DFT results

Crystal, Symmetry, System, Functional, Remark, Result
AlNiCe, P-62m, -, "r2SCAN, harmonic, at constant volume", -, harmonic heat capacity CV at 298 K (r2SCAN) 70.2 J/(mol K)
PdCoNi2Te6, R3, -, DFT (r2SCAN), -, distance to the convex hull 74 meV per atom; E_coh 3.35 eV atom⁻¹; total density of states (TDOS) at EF 0.55 per eV per atom; Sommerfeld constant without mass enhancement 12.9 mJ/(mol K²); mass per unit volume 7.85 g/cm³; E_form (SOC) -0.168 eV atom⁻¹
Cu2Ir2Ce3Si4, Immm, -, DFT (r2SCAN), -, distance to the convex hull 0.0 meV per atom; E_coh 5.66 eV atom⁻¹; total density of states (TDOS) at EF 0.74 per eV per atom; Sommerfeld constant without mass enhancement 19.2 mJ/(mol K²); mass per unit volume 8.48 g/cm³; E_form (SOC) -0.869 eV atom⁻¹
Al3CuNb2, P6_3/mmc, -, PBEsol+DMFT, -, electronic specific heat coefficient 5.238 mJ/(mol K²)
V4Y2Si3C3, C2/c, -, DFT (r2SCAN), -, distance to the convex hull 103 meV per atom; E_coh 5.93 eV atom⁻¹; total density of states (TDOS) at EF 0.59 per eV per atom; Sommerfeld constant without mass enhancement 16.7 mJ/(mol K²); mass per unit volume 5.25 g/cm³
TeSe5, C2, -, PET-OMAD-S (machine-learned potential), -, average linear thermal expansion coefficient at 300 K 24.20 10⁻⁶/K; thermodynamic Grüneisen parameter γth at 300 K 1.255; Cp(300 K) 148.56 J/(mol K); entropy at 298.15 K 246.66 J/(mol K)
Ti3Te4, C2/m, on the lattice of Ga3Te4, PBEsol+DMFT, -, electronic specific heat coefficient 59.185 mJ/(mol K²)
BiAu2CaSb, P2_1/m, -, r2SCAN+rVV10, -, distance to the convex hull 73 meV per atom; E_coh 3.51 eV atom⁻¹; total density of states (TDOS) at EF 0.17 per eV per atom; Sommerfeld constant without mass enhancement 2.00 mJ/(mol K²); mass per unit volume 9.86 g/cm³; E_form (SOC) -0.463 eV atom⁻¹
Rh2SiSb, Pmc2_1, -, DFT (r2SCAN), -, distance to the convex hull 96 meV per atom; E_coh 5.15 eV atom⁻¹; total density of states (TDOS) at EF 0.15 per eV per atom; Sommerfeld constant without mass enhancement 1.44 mJ/(mol K²); mass per unit volume 8.94 g/cm³; E_form (SOC) -0.623 eV atom⁻¹
Ga4AgPd3Sr2, P-4m2, -, DFT (r2SCAN), -, distance to the convex hull 37 meV per atom; E_coh 3.65 eV atom⁻¹; total density of states (TDOS) at EF 0.49 per eV per atom; Sommerfeld constant without mass enhancement 11.5 mJ/(mol K²); mass per unit volume 7.18 g/cm³
La4PSe2S, P2/m, -, r2SCAN+rVV10, -, distance to the convex hull 1 meV per atom; E_coh 5.87 eV atom⁻¹; total density of states (TDOS) at EF 0.46 per eV per atom; Sommerfeld constant without mass enhancement 8.64 mJ/(mol K²); mass per unit volume 5.91 g/cm³
Ti4Si3Ge, C2/m, -, PBEsol+DMFT, -, electronic specific heat coefficient 11.128 mJ/(mol K²)
GaRh2Y2, C2/c, -, DFT (r2SCAN), -, distance to the convex hull 6 meV per atom; E_coh 5.31 eV atom⁻¹; total density of states (TDOS) at EF 0.46 per eV per atom; Sommerfeld constant without mass enhancement 5.40 mJ/(mol K²); mass per unit volume 7.54 g/cm³
LaMgAuGe2, I-4m2, -, DFT (r2SCAN), -, distance to the convex hull 20 meV per atom; E_coh 4.05 eV atom⁻¹; total density of states (TDOS) at EF 0.52 per eV per atom; Sommerfeld constant without mass enhancement 6.15 mJ/(mol K²); mass per unit volume 7.93 g/cm³; E_form (SOC) -0.700 eV atom⁻¹
AlPt2Ti, P4/mmm, -1% biaxial strain in the (001) plane, PBEsol+DMFT, -, electronic specific heat coefficient 7.048 mJ/(mol K²)
InZn2Rh3, P4/mmm, -, DFT (r2SCAN), -, distance to the convex hull 6 meV per atom; E_coh 4.09 eV atom⁻¹; total density of states (TDOS) at EF 0.36 per eV per atom; Sommerfeld constant without mass enhancement 5.10 mJ/(mol K²); mass per unit volume 10.71 g/cm³
Th6PdSb2, P-62m, -, r2SCAN+rVV10, -, distance to the convex hull 0.0 meV per atom; E_coh 6.02 eV atom⁻¹; total density of states (TDOS) at EF 0.95 per eV per atom; Sommerfeld constant without mass enhancement 20.16 mJ/(mol K²); mass per unit volume 11.07 g/cm³; E_form (SOC) -0.677 eV atom⁻¹
Cs2SnI6O18, R-3, -, DFT (r2SCAN), -, constant-volume heat capacity at 50 K 165 J/(mol K); constant-volume heat capacity at 100 K 302 J/(mol K); constant-volume heat capacity at 200 K 451 J/(mol K); constant-volume heat capacity at 298 K 529 J/(mol K); constant-volume heat capacity at 600 K 624 J/(mol K); constant-volume heat capacity at 1000 K 653 J/(mol K)
AuScAs2, P4/nmm, -, DFT (r2SCAN), -, distance to the convex hull 169 meV per atom; E_coh 3.95 eV atom⁻¹; total density of states (TDOS) at EF 0.33 per eV per atom; Sommerfeld constant without mass enhancement 3.08 mJ/(mol K²); mass per unit volume 8.70 g/cm³; E_form (SOC) -0.651 eV atom⁻¹
Al5CoMn4, P4/mmm, -, DFT (r2SCAN), -, distance to the convex hull 9 meV per atom; E_coh 3.92 eV atom⁻¹; total density of states (TDOS) at EF 0.36 per eV per atom; Sommerfeld constant without mass enhancement 8.5 mJ/(mol K²); mass per unit volume 5.14 g/cm³
Al3ZnMg2, R-3m, -, DFT (r2SCAN), -, distance to the convex hull 24 meV per atom; E_coh 2.64 eV atom⁻¹; total density of states (TDOS) at EF 0.42 per eV per atom; Sommerfeld constant without mass enhancement 5.94 mJ/(mol K²); mass per unit volume 3.02 g/cm³
"melt-quenched amorphous Al2O3–B2O3 (50 mol% Al2O3, 50 mol% B2O3)", -, -, r2SCAN+rVV10, a learned potential made the glass, lattice vibrational entropy at 300 K 1.53 k_B per atom; E_ZPE 111 meV per atom
ScNiSi3, Cmmm, -, "ab initio molecular dynamics (r2SCAN, at a learned potential's melting point)", -, latent heat of fusion (AIMD) 185.0 kJ/mol; (V_liquid − V_solid)/V_solid at Tm 6.1 %; volume of the solid at the calculated melting point from ab initio molecular dynamics 15.90 Å3/atom; density ρ in the molten state at the predicted melting temperature (ab initio MD) 3.70 g/cm³; mean atomic D_liq at the calculated Tm (ab initio MD) 3.1 10⁻⁵ cm²/s; DFT-MD melt DOS(EF) at the computed melting point 0.48 per eV and atom
Cu2AgSiSe4, I-42m, -, DFT (r2SCAN), -, distance to the convex hull 10 meV per atom; E_coh 3.51 eV atom⁻¹; total density of states (TDOS) at EF 0.86 per eV per atom; Sommerfeld constant without mass enhancement 16.24 mJ/(mol K²); mass per unit volume 5.49 g/cm³